Formula & Space group & Theory & Result \\
\hline
monoclinic Y$_3$GeO$_5$(OH)$_3$ & #11 & r2SCAN & m$_e$* 0.52 m0 \\
monoclinic LiBaAlF$_6$ & #14 & r2SCAN & energy above the ground-state hull 0.0 meV per atom; atomization energy per atom 5.26 eV/atom; density 4.12 g/cc \\
orthorhombic La$_2$MgIr$_2$ & #71 & r2SCAN & density of electronic states at ε$_F$ 0.63 per eV per atom \\
Mo3S4Se2 & P3m1 & rVV10 & E$_{form}$ -0.60 eV/atom \\